Computed values

r²SCAN gives LuRh2B2 (I4/mmm) a cell volume (Z = 2) of 126.1 Å³ and a volume per atom of 12.61 Å³.
r2SCAN+U predicts that Al8 Cu1 O32 W7 (C2) has a cell volume V of 958.1 Å³, a number of atoms in the cell of 96 and a volume per atom of 9.980 Å³.
r2SCAN+rVV10 predicts that Al3 Ba1 Li1 N4 (P-1) has a unit-cell volume (36 atoms) of 431.6 Å³ and a volume per atom of 11.99 Å³.
SevenNet-0+D3(BJ) (machine-learned potential) predicts that YSc3In2N6 (P2/m) has a unit-cell volume (Z = 1) of 146.8 Å³.
EAM (force field) gives W (wolfram) (Pm-3n) a volume of the conventional unit cell of 132.7 Å³ and a number of atoms in the cell of 8.
GGA-PBEsol predicts that Ca1 H1 N1 (I4mm) has a unit-cell volume of 68.97 Å³, a number of atoms in the cell of 6 and a volume per atom of 11.49 Å³.
r2SCAN+rVV10 gives wurtzite cadmium(II) telluride a unit-cell volume (4 atoms) of 138.6 Å³.
r2SCAN+SOC gives L12 Pt3In (Pm-3m) a unit cell volume of 64.62 Å³ and a number of formula units Z of 1.
DFT-LDA predicts that Pt1 S1 Se3 Sn1 (Cm) has a unit-cell volume (Z = 2) of 260.7 Å³.
rigid-ion Morse (force field) predicts that Ruddlesden-Popper Ba2ZrO4 (I4/mmm) has a unit cell volume of 238.5 Å³ and a number of formula units Z of 2.
r²SCAN predicts that Co1 Mg1 Mn1 Ni1 (F-43m) has a cell volume (16 atoms) of 201.8 Å³.
r²SCAN gives P2 Pd1 Zn1 (Pca2_1) a cell volume (16 atoms) of 261.8 Å³ and a volume per atom of 16.36 Å³.
r²SCAN predicts that Rh1 Ru1 Sb2 (P2_1/c) has a cell volume V of 296.3 Å³ and a number of atoms in the cell of 16.
GGA-PBEsol gives Co2 Fe2 Ni1 Pt1 (P-3m1) a unit-cell volume of 69.83 Å³ and a number of formula units Z of 1.
r²SCAN gives pyrite-type ZnSe2 (Pa-3) a volume of the unit cell of 250.9 Å³ and a number of atoms in the cell of 12.
r²SCAN predicts that Ca1 La1 N4 (C2) has a unit cell volume of 167.3 Å³ and a number of formula units Z of 2.
GGA-PBEsol gives NbTaMo2 (Fm-3m) a volume of the conventional unit cell of 260.3 Å³ and a number of atoms in the cell of 16.
GGA-PBEsol predicts that SnSe2 (I-42d) has a unit cell volume (12 atoms) of 362.0 Å³.
GGA-PBEsol gives V3RuN (Pm-3m) a volume of the conventional unit cell (5 atoms) of 57.95 Å³.
r²SCAN predicts that Al1 Cu8 Si2 (P-3m1) has a cell volume (11 atoms) of 136.0 Å³ and a volume per atom of 12.36 Å³.
GGA-PBEsol gives CaF2 (calcium difluoride) (Pmc2_1) a unit cell volume of 83.70 Å³ and a number of atoms in the cell of 6.
GFN1-xTB (tight binding) gives C3 Si2 (C2/m) a volume of the conventional unit cell (20 atoms) of 208.8 Å³.
GFN1-xTB (tight binding) predicts that Ge2CSi5 (Pm) has a unit cell volume (8 atoms) of 155.8 Å³.
DFT-LDA gives C2 Hg1 Ti2 (P4mm) a unit-cell volume (5 atoms) of 79.06 Å³ and a volume per atom of 15.81 Å³.